Crystal & Symmetry & System & Functional & Remark & Result & measured \\
\hline
Mo$_{2}$Ge & No. 162 & - & r2SCAN & doubtful: it relaxed to a cell whose proportions differ from the given one's by over 8% & mean atomic volume 18.6 A^3/atom & - \\
SiTeS & No. 12 & - & DD-RSH-CAM with spin-orbit coupling & - & calculated electronic band gap 2.82 eV & - \\
UO$_{2}$F$_{2}$ & No. 166 & - & r2SCAN+D3(BJ) & - & formation enthalpy -3.45 eV/atom & formation enthalpy -1653.5 kJ/mol (single crystal, 298.15 K, solution calorimetry) \\
Y$_{5}$IrPd$_{2}$ & No. 55 & - & r2SCAN & - & ρ × λ (worst axis) 39.1 ×10⁻¹⁶ Ω m² & - \\
Rb2MnH5 & P4/mmm & at 300 K & r2SCAN & - & frequency below which phonons contribute 50% of κ$_{L}$ in 100 nm grains 53 cm⁻¹; frequency below which phonons contribute 90% of κ$_{L}$ in 100 nm grains 142 cm⁻¹ & - \\
Au$_{8}$Zn$_{2}$Al & No. 12 & -1% (100) biaxial strain & r2SCAN+SOC & - & electronic DOS in a window of about ±0.4 eV centered on the Fermi energy 0.262 states/eV per atom & - \\
CrNbO$_{4}$ & No. 13 & - & r2SCAN+U & - & formation enthalpy -2.76 eV/atom & - \\
CuIn2AsS2 & I-4m2 & - & PBEsol & - & mean atomic volume 23.1 A^3/atom & - \\
Ge$_{2}$PoO$_{6}$ & No. 162 & - & r2SCAN & - & distance to the convex hull 0.0 meV per atom; atomization energy per atom 4.58 eV/atom; crystallographic density D$_{x}$ 7.34 g/cm3; ΔE$_{f}$ with SOC -1.500 eV/atom & - \\
Mn6O7F5 & P1 & - & r2SCAN+U & - & formation enthalpy -2.25 eV/atom & - \\
Ga$_{2}$TeS$_{2}$ & No. 109 & - & r2SCAN and r2SCAN+rVV10 & - & highest polar LO phonon frequency 374 cm⁻¹ & - \\
CuMg$_{30}$ZnO$_{32}$ & No. 123 & - & r2SCAN+U & - & distance to the convex hull 9 meV per atom; crystallographic density D$_{x}$ 3.82 g/cm3 & - \\